First-principles data

CrV3O6 in R3
functional: BLYP
cell volume (hexagonal axes, 30 atoms): 309.7 Å³

ScCr₂C₂ in Fddd
functional: PBE
cell volume (40 atoms): 446.8 Å³
volume per atom: 11.17 Å³

Rh2InGe in Pmmn
functional: r2SCAN
cell volume: 137.4 Å³
number of formula units Z: 2

In₄GeO₈ in C2/m
functional: PBE
cell volume: 365.8 Å³
number of formula units Z: 2

YSO in Cmce
functional: r2SCAN
cell volume: 398.2 Å³
number of atoms in the cell: 24

Ag₂CuSn in P2₁/m
functional: SevenNet-0 (machine-learned potential)
cell volume: 142.7 Å³
number of atoms in the cell: 8

AgNiF₄ in P2₁/c
functional: HSE06
cell volume: 153.2 Å³
number of formula units Z: 2

Cs₂Al₂As₂S in C2/m
functional: r²SCAN+SOC
cell volume: 414.5 Å³
number of formula units Z: 2
volume per atom: 29.60 Å³

ZrAlZn in I4mm
functional: HSE06
cell volume: 105.1 Å³
number of formula units Z: 2

Sc2AlN3 in Immm
functional: PBE
cell volume: 126.8 Å³
number of atoms in the cell: 12
volume per atom: 10.57 Å³

MgAl2O4 spinel in Fd-3m
functional: r2SCAN
cell volume: 528.6 Å³
number of atoms in the cell: 56
volume per atom: 9.440 Å³

NaMgTlF4 in I4mm
functional: LDA
cell volume (Z = 2): 193.7 Å³
volume per atom: 13.83 Å³